rhombohedral Zn3B7O13Cl boracite was studied in r2SCAN shifted to the HSE06 gap, where its long-wavelength limit of the optical refractive index n∞ equals 1.72, its high-frequency dielectric constant equals 2.95, its index of refraction n for 589 nm light equals 1.73, its Δn(λ → ∞) equals 0.027, its Δn(589 nm) equals 0.028 and its Abbe's number equals 76.
In2Se5 in Cc, #9 was studied in r2SCAN and r2SCAN+rVV10, where its highest polar longitudinal optical phonon frequency equals 253 1/cm.
Within HSE06, Mn3AsN in I4/mcm, #140 is found to have a calculated E_gap of 0.11 eV.
Within r2SCAN+rVV10, La6SbAs5 in C2/m, #12 is found to have an average atomic basin volume of lanthanum from Bader analysis of 23.3 Å^3, an average atomic basin volume of antimony from Bader analysis of 42.0 Å^3 and an average atomic basin volume of arsenic from Bader analysis of 36.4 Å^3.
Within r2SCAN, Eu2Rh5B4 in Fmmm, #69 is found to have a total magnetic moment per atom of 1.21 μ_B/atom.
Within r2SCAN, Rh2Pt3 in I4/mmm, #139 is found to have a TCW of 349 K.
Within r2SCAN, NbPd4Cu5 in P-1, #2 is found to have a Drude plasma frequency of 3.46 eV, a r.m.s. Fermi speed of 3.63 ×10⁵ m/s, a ρ0 × λ of 16.2 ×10⁻¹⁶ Ω m², a lowest Drude plasma frequency of 2.96 eV, a largest principal plasma frequency of 4.08 eV and a ρλ along the most favorable axis of 11.9 ×10⁻¹⁶ Ω m².
YHf2Ga9 in P4/mmm was studied in r2SCAN, where its compression modulus equals 94 GPa.
Within r2SCAN, MgNi6As4 in P-6m2 is found to have an electric field gradient Vzz at Mg of -0.47 ×10²¹ V/m², a ηQ(Mg) of 0.00, a Mg quadrupolar coupling magnitude of 2.26 MHz and a highest Mg NQR frequency of 0.679 MHz.
Within r2SCAN, CoNi3Ge4 in Pm, #6 is found to have an average atomic basin volume of cobalt from Bader analysis of 11.7 Å^3, an average atomic basin volume of nickel from Bader analysis of 11.9 Å^3 and an average atomic basin volume of germanium from Bader analysis of 14.5 Å^3.
Within HSE06, ScNi4Bi in F-43m is found to have a calculated E_gap of 0.00 eV.
Within MACE-MPA-0 (machine-learned potential), a (110)-oriented surface of BaSrMgIn in F-43m, #216 (film 5.8 angstroms in thickness) is found to have a surface energy γ of 0.35 J/m2.